Simulation summary

Q: What does r2SCAN meta-GGA give for trigonal RuNi$_{2}$Al$_{3}$ [P$\bar{3}$m1, No. 164]?
A: The volume of the conventional unit cell is 73.77 Å³ and the number of formula units Z is 1.

Task: estimate the rev-vdW-DF2 result for rhombohedral CrSb$_{3}$SeS$_{7}$ [R3m, No. 160].
Answer: volume of the unit cell (hexagonal axes) 819.8 Å³, number of atoms in the cell 36 and volume per atom 22.77 Å³